Calculated properties

When a zirconium dodecaboride (100) [Fm-3m]/yttrium tantalate (001) [P2/c] junction is calculated with r2SCAN+rVV10, the shortest distance across is 1.46 Å and the interface dipole is 0.926 eV.

We ran r2SCAN+rVV10 on Pm-3m YPd3(100) on Pm-3m BaZrO3(100) and found that its shortest distance across is 2.61 Å and its interface dipole is 1.08 eV.

We ran r2SCAN+rVV10 on a Nb2Se (001) [C2/m]/sodium lutetium sulfide (10-14) [R-3m] junction and found that its shortest distance across is 2.66 Å and its interface dipole is 0.06 eV.

When an YGe (010) [Cmcm]/carbon (110) [Fd-3m] junction, coincidence cell 2 is calculated with r2SCAN+rVV10, the shortest distance across is 2.06 Å.

When a Ta2Te3 (20-1) [C2/m]/silver indium sulfide (101) [I-42d] junction is calculated with r2SCAN+rVV10, the shortest distance across is 2.92 Å and the interface dipole is -0.51 eV.

When a ruthenium diboride (110) [Pmmn]/praseodymium aluminate (01-12) [R-3c] junction is calculated with r2SCAN+rVV10, the shortest distance across is 1.38 Å.

We ran r2SCAN+rVV10 on an aluminum (100) [Fm-3m]/lanthanum oxyselenide (01-11) [P-3m1] junction and found that its shortest distance across is 1.84 Å and its interface dipole is 1.67 eV.

We ran r2SCAN+rVV10 on P42/mnm IrO2(100) on C2/c Lu2SiO5(20-1) and found that its shortest distance across is 1.98 Å and its interface dipole is 0.739 eV.

We ran r2SCAN+rVV10 on a NbPd3 (001) [I4/mmm]/lutetium nitride (100) [Fm-3m] junction and found that its shortest distance across is 2.07 Å and its interface dipole is 2.08 eV.

When a gold (111) [Fm-3m]/BaSiN2 (010) [Cmce] junction is calculated with r2SCAN+rVV10, the shortest distance across is 3.31 Å and the interface dipole is 3.38 eV.

We ran r2SCAN+rVV10 on I41/amd Sn(110) on Cm B4C(010) and found that its shortest distance across is 2.23 Å.

We ran r2SCAN+rVV10 on a SmRh (110) [Pm-3m]/ditellurium pentoxide (10-1) [P21] junction, coincidence cell 3 and found that its shortest distance across is 2.10 Å and its interface dipole is -1.95 eV.

We ran r2SCAN+rVV10 on a hafnium nitride (100) [Fm-3m]/Sr4As2O (001) [I4/mmm] junction and found that its shortest distance across is 2.70 Å and its interface dipole is 0.30 eV.

When a magnesium aluminate (100) [Fd-3m]/hafnium oxide (001) [P42/nmc] junction is calculated with r2SCAN+rVV10, the shortest distance across is 1.80 Å.

We ran r2SCAN+rVV10 on a tungsten disilicide (001) [I4/mmm]/iridium triantimonide (110) [Im-3] junction and found that its shortest distance across is 2.25 Å.

We ran r2SCAN+rVV10 on a dicobalt silicide (001) [Pnma]/vanadium pentoxide (001) [P21/m] junction and found that its shortest distance across is 1.69 Å and its interface dipole is -2.56 eV.

When a cesium tellurium bromide (100) [Fm-3m]/copper vanadium selenide (100) [P-43m] junction is calculated with r2SCAN+rVV10, the shortest distance across is 2.32 Å.

When a dicobalt silicide (101) [Pnma]/SrCuAs (11-20) [P63/mmc] junction is calculated with r2SCAN+rVV10, the shortest distance across is 2.26 Å and the interface dipole is 1.73 eV.

When a Ta2Se3 (10-1) [P21/m]/AlGaN2 (010) [Pmc21] [wurtzite (10-10)] junction is calculated with r2SCAN+rVV10, the shortest distance across is 2.83 Å and the interface dipole is -0.16 eV.

We ran r2SCAN+rVV10 on a copper (110) [Fm-3m]/lanthanum tantalate (001) [P21/c] junction and found that its shortest distance across is 1.90 Å and its interface dipole is 1.58 eV.

We ran r2SCAN+rVV10 on a tantalum nitride (100) [Fm-3m]/sodium iodide (100) [Fm-3m] junction and found that its shortest distance across is 3.24 Å and its interface dipole is 0.613 eV.

We ran r2SCAN+rVV10 on a ruthenium dioxide (100) [P42/mnm]/zinc selenide (110) [F-43m] junction and found that its shortest distance across is 1.82 Å and its interface dipole is 1.16 eV.

We ran r2SCAN+rVV10 on a tantalum dioxide (100) [P42/mnm]/Si2CN4 (100) [Aea2] junction and found that its shortest distance across is 1.67 Å and its interface dipole is -0.49 eV.

We ran r2SCAN+rVV10 on a chromium antimonide (0001) [P63/mmc]/indium monoselenide (0001) [R3m] junction and found that its shortest distance across is 2.65 Å and its interface dipole is -1.76 eV.

When a beryllium sulfide (110) [F-43m]/silicon (111) [Fd-3m] junction is calculated with r2SCAN+rVV10, the shortest distance across is 2.22 Å.

When an aluminum (110) [Fm-3m]/yttrium orthoferrite (001) [Pnma] junction is calculated with r2SCAN+rVV10, the shortest distance across is 1.76 Å and the interface dipole is 0.130 eV.

When a RbNdO2 (10-14) [R-3m]/CZTS (001) [I-4] junction is calculated with r2SCAN+rVV10, the shortest distance across is 1.95 Å.

When a Hf3Te2 (001) [I4/mmm]/AuSn (0001) [P63/mmc] junction is calculated with r2SCAN+rVV10, the shortest distance across is 2.77 Å.

When a ScAl3N4 (010) [Cm] [wurtzite (11-20)]/silicon (111) [Fd-3m] junction is calculated with r2SCAN+rVV10, the shortest distance across is 1.78 Å and the interface dipole is -1.86 eV.

When a platinum tetrafluoride (010) [Fdd2]/zirconia (110) [P21/c] junction is calculated with r2SCAN+rVV10, the shortest distance across is 2.04 Å.

When Pm-3m LaCd(111) on R-3c Ga2O3(01-12) is calculated with r2SCAN+rVV10, the shortest distance across is 2.31 Å and the interface dipole is -1.11 eV.

When a CuAu3 (100) [Pm-3m]/Sr3Sn2O7 (100) [Cmcm] junction is calculated with r2SCAN+rVV10, the shortest distance across is 1.86 Å and the interface dipole is 2.34 eV.